## cubic Fe<sub>3</sub>Si (No. 223)
PBEsol+DMFT results
Sommerfeld coefficient γ: 68.32 mJ/(mol K²)

## tetragonal Ti<sub>2</sub>Zr<sub>2</sub>O (No. 123)
PBEsol+DMFT results
Sommerfeld coefficient γ: 16.125 mJ/(mol K²)

## orthorhombic HfNbNiSi<sub>3</sub> (No. 38)
PBEsol+DMFT results
Sommerfeld coefficient γ: 7.926 mJ/(mol K²)

## orthorhombic NiSi<sub>2</sub>P<sub>3</sub> (No. 44), +3% strain along the [100] axis, no transverse cell relaxation
PBEsol+DMFT results
Sommerfeld coefficient γ: 4.944 mJ/(mol K²)

## monoclinic Mo<sub>2</sub>PtSe<sub>6</sub> (No. 12)
PBEsol+DMFT results
Sommerfeld coefficient γ: 2.970 mJ/(mol K²)

## tetragonal Ti<sub>6</sub>IrCo (No. 139)
PBEsol+DMFT results
Sommerfeld coefficient γ: 38.424 mJ/(mol K²)

## hexagonal WNiP (No. 189), -3.6% strain along the [0001] axis, no transverse cell relaxation
PBEsol+DMFT results
Sommerfeld coefficient γ: 5.424 mJ/(mol K²)

## CsCo2S2 (I4/mmm), (100) surface, 3.7 Å film
PBEsol+DMFT results
Sommerfeld coefficient γ: 88.00 mJ/(mol K²)